| formula | space group | method | remark | electronic contribution to the electro-optic coefficient r22 [pm/V] | electronic contribution to the electro-optic coefficient r13 [pm/V] | electronic contribution to the electro-optic coefficient r51 [pm/V] | electronic contribution to the electro-optic coefficient r33 [pm/V] |
|---|---|---|---|---|---|---|---|
| K3B6O10Cl | R3m, rhombohedral | r²SCAN | signs depend on the cell's orientation | -0.70 | 0.04 | 0.04 | -0.31 |